{"formula": "Al2WNb3B2", "sg": "P3m1", "xc": "PBEsol", "unit cell volume [Å³]": 116.9, "number of formula units Z": 1}
{"formula": "BaRuC2N2", "sg": "P2_1/m", "xc": "r2SCAN", "unit cell volume [Å³]": 250.2, "number of atoms in the cell": 12}
{"formula": "InGa3SeS3", "sg": "P3m1", "xc": "PET-OMAD-S+D3(BJ) (machine-learned potential)", "unit cell volume [Å³]": 175.7, "number of formula units Z": 1}
{"formula": "BiLaO3", "sg": "R3c", "xc": "r2SCAN+rVV10", "unit cell volume (hexagonal axes, 30 atoms) [Å³]": 497.7}